| compound | symmetry | functional | unit cell volume (Z = 2) [Å³] |
|---|---|---|---|
| Ba4Pd3PtTe4 | C2 | r2SCAN meta-GGA | 707.5 |